First-principles data

## AlV$_2$TiC$_2$ [P6$_3$/mmc, no. 194]
r2SCAN results
calculated band gap: 0.00 eV

## CoFe$_4$Cr [P4/mmm, no. 123]
r2SCAN results
calculated band gap: 0.00 eV

## ordered CuIn$_{0.5}$Ga$_{0.5}$O$_2$ [P2/m, no. 10]
DD-PBE0 results
calculated band gap: 2.20 eV

## AuNaO$_2$ [Cmcm, no. 63]
PBEsol results
calculated band gap: 1.09 eV

## Ga$_2$Mg$_3$S$_6$ [R3, no. 146]
HSE06 results
calculated band gap: 3.21 eV

## VGaO$_4$ [P1, no. 1], using the GaNbO$_4$ cell parameters
PBEsol results
calculated band gap: 1.45 eV

## V$_2$O$_5$ [P1, no. 1]
HSE06 results
calculated band gap: 3.78 eV
measured: V2O5 (Pmmn): band gap = 2.34 eV

## ordered TlInBr$_{0.5}$Cl$_{2.5}$ [P1, no. 1]
GW (G₀W₀@r²SCAN) results
calculated band gap: 3.32 eV

## Zn$_2$GeTe$_4$ [I$\bar{4}$2m, no. 121]
r²SCAN+D3(BJ)-ATM results
calculated band gap: 0.75 eV

## V$_2$GaO$_4$F [C2/m, no. 12]
r²SCAN+U results
calculated band gap: 1.25 eV

## Sn3O5 [P21/c]
r²SCAN+rVV10 results
calculated band gap: 1.03 eV

## RhAg$_2$CaF$_8$ [P2/m, no. 10]
HSE06 results
calculated band gap: 0.12 eV

## C12H8AgN5O3 [C2], at 1.5 GPa
HSE06+D3 results
calculated band gap: 3.18 eV

## Mn$_{13}$Cu$_{11}$O$_{32}$ [C2/m, no. 12]
HSE06 results
calculated band gap: 0.00 eV

## ScAsO$_4$ [I4$_1$/a, no. 88]
DD-RSH-CAM with spin-orbit coupling results
calculated band gap: 7.14 eV

## Ca2BN2F [Pnma]
GW (G₀W₀@r²SCAN) results
calculated band gap: 5.02 eV

## Lu$_7$SbSe$_7$ [F$\bar{4}$3m, no. 216]
r2SCAN results
calculated band gap: 0.00 eV

## CrF$_6$ [R$\bar{3}$, no. 148], under biaxial strain of -0.75% in the (11$\bar{2}$0) plane
r²SCAN+rVV10 results
calculated band gap: 1.87 eV

## tetragonal BaO2 [I4/mmm], -1% uniaxial strain along [100]
HSE06 results
calculated band gap: 3.90 eV

## AlBe$_3$CuO$_5$ [R$\bar{3}$m, no. 166]
r²SCAN+U results
calculated band gap: 3.24 eV

## MnWV$_4$ [P2/m, no. 10]
r2SCAN results
calculated band gap: 0.00 eV

## MnKS$_2$ [P$\bar{1}$, no. 2]
r2SCAN results
calculated band gap: 1.39 eV

## BiSnBa$_2$O$_6$ [Fm$\bar{3}$m, no. 225]
HSE06 results
calculated band gap: 0.00 eV

## KC$_3$O$_4$N$_3$ [C2/m, no. 12]
r2SCAN results
calculated band gap: 1.12 eV